Simulation summary

- Cs3LiNp3S8 (R-3m): r2SCAN+rVV10 electron DOS effective mass 13 m_0, Nc at 300 K 1.2e+21 cm⁻³, energy separation to the next conduction band of the same spin 0.00 eV, hole effective mass 8.9 m_0, effective hole mass for density of states calculations 6.0 m_0, valence-band effective DOS at 300 K 3.7e+20 cm⁻³
- HfNF (Pmmn): r2SCAN+rVV10 electron DOS effective mass 1.8 m_0, Nc at 300 K 5.9e+19 cm⁻³, CB1–CB2 separation 0.27 eV, hole effective mass 0.60 m_0, effective hole mass for density of states calculations 1.9 m_0, valence-band effective DOS at 300 K 6.7e+19 cm⁻³
- TlNdP2S7 (P2_1/c): r2SCAN+rVV10 electron DOS effective mass 3.2 m_0, Nc at 300 K 1.4e+20 cm⁻³, CB1–CB2 separation 0.00 eV, hole effective mass 1.5 m_0, effective hole mass for density of states calculations 2.0 m_0, valence-band effective DOS at 300 K 7e+19 cm⁻³
- CaAsSe3 (P2_1/c): r2SCAN+rVV10 electron DOS effective mass 2.2 m_0, Nc at 300 K 8.3e+19 cm⁻³, CB1–CB2 separation 0.11 eV, hole effective mass 1.7 m_0, effective hole mass for density of states calculations 3.2 m_0, valence-band effective DOS at 300 K 1.4e+20 cm⁻³
- Zn3CoAl8O16 (P-4m2): r2SCAN+U electron DOS effective mass 0.41 m_0, Nc at 300 K 6.5e+18 cm⁻³, energy separation to the next conduction band of the same spin 0.17 eV, hole effective mass 48 m_0, effective hole mass for density of states calculations 21 m_0, valence-band effective DOS at 300 K 2.4e+21 cm⁻³
- Ca2FeReO6 (P21/c): r2SCAN+U electron DOS effective mass 3.1 m_0, Nc at 300 K 1.4e+20 cm⁻³, energy separation to the next conduction band of the same spin 0.00 eV, exchange splitting between the conduction band minima of the two spin channels 0.49 eV, hole effective mass 1.7 m_0, effective hole mass for density of states calculations 2.8 m_0
- Cm2MoN4 (Fddd): r2SCAN electron DOS effective mass 0.43 m_0, Nc at 300 K 7e+18 cm⁻³, energy separation to the next conduction band of the same spin 0.94 eV, hole effective mass 1.8 m_0, effective hole mass for density of states calculations 3.5 m_0, valence-band effective DOS at 300 K 1.6e+20 cm⁻³
- InGa2CrSe6 (C2/c): r2SCAN electron DOS effective mass 2.6 m_0, Nc at 300 K 1e+20 cm⁻³, energy separation to the next conduction band of the same spin 0.19 eV, hole effective mass 0.87 m_0, effective hole mass for density of states calculations 2.7 m_0, valence-band effective DOS at 300 K 1.1e+20 cm⁻³
- Na2Ba6Mn2Ta2O17 (P-3m1): r2SCAN+U electron DOS effective mass 6.9 m_0, Nc at 300 K 4.5e+20 cm⁻³, energy separation to the next conduction band of the same spin 0.00 eV, exchange splitting between the conduction band minima of the two spin channels 0.74 eV, hole effective mass 5.7 m_0, effective hole mass for density of states calculations 5.2 m_0
- NaGaS2 (I-42d): r2SCAN electron DOS effective mass 0.31 m_0, Nc at 300 K 4.4e+18 cm⁻³, CB1–CB2 separation 1.03 eV, hole effective mass 0.86 m_0, effective hole mass for density of states calculations 0.86 m_0, valence-band effective DOS at 300 K 2e+19 cm⁻³
- C10H5Ag2N3O4 (Cc): r2SCAN+rVV10 electron DOS effective mass 3.6 m_0, Nc at 300 K 1.7e+20 cm⁻³, CB1–CB2 separation 0.07 eV, hole effective mass 2.2 m_0, effective hole mass for density of states calculations 4.1 m_0, valence-band effective DOS at 300 K 2.1e+20 cm⁻³
- BaB2Se4 (Cccm): r2SCAN+rVV10 electron DOS effective mass 0.54 m_0, Nc at 300 K 9.9e+18 cm⁻³, CB1–CB2 separation 1.08 eV, hole effective mass 0.72 m_0, effective hole mass for density of states calculations 1.6 m_0, valence-band effective DOS at 300 K 5.2e+19 cm⁻³